Crystal; Functional; Remark; Result
glassy C21H9N27Si43 (ρ = 2.429 g/cm³); r2SCAN+rVV10; a learned potential made the glass; "average Born effective charge of C -2.27 e; average Born effective charge of H -0.20 e; average Born effective charge of N -2.61 e; average Born effective charge of Si 2.81 e"
glassy Ta2O5–SiO2–HfO2 (28.2 mol% Ta2O5, 39.7 mol% SiO2, 32.1 mol% HfO2); r2SCAN+rVV10; a learned potential made the glass; "average Born effective charge of Hf 4.95 e; average Born effective charge of O -2.20 e; average Born effective charge of Si 3.78 e; average Born effective charge of Ta 5.66 e"
amorphous Ga29In29Sn29Zn13 oxide; r2SCAN+rVV10; a learned potential made the glass; "average Born effective charge of Ga 3.03 e; average Born effective charge of In 3.33 e; average Born effective charge of O -2.09 e; average Born effective charge of Sn 4.02 e; average Born effective charge of Zn 2.19 e"
amorphous Zr35La13Te52 oxide; r2SCAN+rVV10; a learned potential made the glass; "average Born effective charge of La 4.37 e; average Born effective charge of O -2.29 e; average Born effective charge of Te 3.98 e; average Born effective charge of Zr 5.07 e"